Sc-Rh compound ScRh3 in P63/mmc by r2SCAN meta-GGA => bulk resistivity at room temperature 13.7 uOhm cm
Cu-In compound Cu7In in Fm-3m, with the lattice vectors of Pt7In by r2SCAN meta-GGA => bulk resistivity at room temperature 15.3 uOhm cm
Y3NiAl3Ge2 in P-62m by r2SCAN meta-GGA => bulk resistivity at room temperature 46.0 uOhm cm
lanthanum copper gallium silicide LaCu2GaSi in P4/nmm by r2SCAN meta-GGA => bulk resistivity at room temperature 18.0 uOhm cm